Simulation summary

When SnCsFBr₂ in P2₁/m, #11 (P = 1.5 GPa) is calculated with HSE03+SOC, the lowest ω_opt(Γ) (< 0 if imaginary) is 19.29 1/cm.